{"compound": "Mn2FeGe", "space_group": "F-43m, No. 216", "method": "DFT (PBEsol)", "remark": "doubtful; other calculations of this phase find no net moment", "total spin moment [μB/formula unit]": 2.04}
{"compound": "Mo3WO8", "space_group": "Pm-3m, No. 221", "method": "DFT (PBEsol)", "remark": "doubtful: the cells may be in different spin or electronic states, so their differences needn't come from the stated change; another spin order may be lower", "net moment [μB/formula unit]": 4.06}
{"compound": "TiNiSb", "space_group": "F-43m", "method": "PBE+D3", "net moment [μB/formula unit]": 0.00}
{"compound": "Th3O2N2F2", "space_group": "P-3m1, No. 164", "method": "vdW-DF3-opt2", "magnetic moment [μB/formula unit]": 0.00}
{"compound": "MgAl2S4", "space_group": "R-3m, No. 166", "method": "r2SCAN meta-GGA", "magnetic moment [μB/formula unit]": 0.00}
{"compound": "Li5Ni13O18", "space_group": "C2/m, No. 12", "method": "r2SCAN+U", "net moment per formula unit [μB]": 3.01}
{"compound": "BaPd2Si", "space_group": "Pmmn, No. 59", "method": "r2SCAN meta-GGA", "net magnetic moment [μB/formula unit]": 0.00}
{"compound": "Mg3CuZn5", "space_group": "P-3m1", "method": "r2SCAN meta-GGA", "net moment per formula unit [μB]": 0.00}
{"compound": "NbRh3Al2", "space_group": "P4/mmm, No. 123", "method": "r2SCAN meta-GGA", "magnetic moment per formula unit [μB]": 0.00}
{"compound": "Cs4NaSnWO3F9", "space_group": "R3m, No. 160", "method": "r2SCAN meta-GGA", "net moment per formula unit [μB]": 0.00}
{"compound": "AuZn2", "space_group": "P-62m, No. 189", "method": "r2SCAN meta-GGA", "magnetic moment [μB per formula unit]": 0.00}
{"compound": "Mg2SBr2", "space_group": "R-3m, No. 166", "method": "r2SCAN+rVV10", "magnetic moment [μB per formula unit]": 0.00}
{"compound": "CaMgSn2N4", "space_group": "R-3m", "method": "r2SCAN meta-GGA", "magnetic moment [μB per formula unit]": 0.00}
{"compound": "LiZrSe2", "space_group": "I41/amd", "method": "DFT (PBEsol)", "total spin moment [μB per formula unit]": 0.00}
{"compound": "Ho3CrO6", "space_group": "R-3", "method": "r2SCAN+U", "remark": "4f moments left out; the magnetic order is undecided", "magnetic moment [μB/formula unit]": 3.0}
{"compound": "PaAl3", "space_group": "P63/mmc", "method": "DFT (PBEsol)", "net magnetic moment per formula unit [μB]": 0.00}
{"compound": "PrIr3B2", "space_group": "P6/mmm", "method": "DFT (PBEsol)", "remark": "4f moments left out", "magnetic moment per formula unit [μB]": 0.00}
{"compound": "CuMnOSe", "space_group": "P21/c, No. 14", "method": "r2SCAN+rVV10", "total spin moment per formula unit [μB]": 0.00}
{"compound": "SrCaHf2O6", "space_group": "R-3, No. 148", "method": "r2SCAN meta-GGA", "magnetic moment [μB/formula unit]": 0.00}
{"compound": "LiYF4", "space_group": "I41/a", "method": "HSE06 hybrid DFT", "total magnetic moment [μB/formula unit]": 0.00}
{"compound": "VCoB3", "space_group": "Cmcm, No. 63", "method": "DFT (PBE)", "magnetic moment [μB per formula unit]": 0.00}
{"compound": "Co(BF4)F3", "space_group": "Cmm2, No. 35", "method": "r2SCAN+U", "total magnetic moment per formula unit [μB]": 0.00}
{"compound": "MnNi5", "space_group": "Cmmm, No. 65", "method": "r2SCAN meta-GGA", "total spin moment [μB/formula unit]": 6.82}
{"compound": "KSrMnCl5", "space_group": "C2/c, No. 15", "method": "r2SCAN+U+rVV10", "total spin moment [μB per formula unit]": 5.00}
{"compound": "Li2UTe3", "space_group": "C2/m, No. 12", "method": "PBEsol+U+SOC", "magnetic moment per formula unit [μB]": 1.65}
{"compound": "TaFeAgO6", "space_group": "P312, No. 149", "method": "r2SCAN meta-GGA", "remark": "another spin order may be lower", "net moment per formula unit [μB]": 2.27}
{"compound": "CrFe2ScN", "space_group": "P4/mmm, No. 123", "method": "DFT-LDA", "magnetic moment [μB/formula unit]": 0.00}
{"compound": "15R-ZnS", "method": "HSE06+D3", "net moment [μB/formula unit]": 0.00}
{"compound": "Cs2PaI4Br2", "space_group": "C2/m, No. 12", "method": "r2SCAN+rVV10", "total spin moment [μB per formula unit]": 0.00}
{"compound": "CaFe2O4", "space_group": "Pnma", "method": "r2SCAN meta-GGA", "net moment [μB/formula unit]": 0.00}
{"compound": "La6Co2Au", "space_group": "Immm", "method": "r2SCAN meta-GGA", "net moment [μB/formula unit]": 0.00}
{"compound": "IrNiCu2", "space_group": "P3m1, No. 156", "method": "DFT (PBEsol)", "remark": "another spin order may be lower", "total spin moment [μB per formula unit]": 0.94}